First-principles data

compound, space group, theory, result
In₄Ga₂N₅As, P3m1, r²SCAN, "density 6.504 g cm⁻³; mean distance to the closest neighbouring atom 2.122 angstrom; a 3.491 angstrom; c-axis lattice parameter 17.99 angstrom; ⟨dNN⟩ (N site, 4-fold coordination) 2.124 angstrom"
CuMnCl₃, R3̄, GGA-PBEsol, density 3.52 g cm⁻³; formation energy with respect to competing phases 23 meV per atom
BaLaAgO₄, I4mm, r²SCAN, "density 6.843 g cm⁻³; mean distance to the closest neighbouring atom 2.195 angstrom; a 4.102 angstrom; c-axis lattice parameter 12.92 angstrom; ⟨dNN⟩ (Ag site, 6-fold coordination) 2.131 angstrom"
YbRu₂Si₂, I4/mmm, r²SCAN, density 8.66 g cm⁻³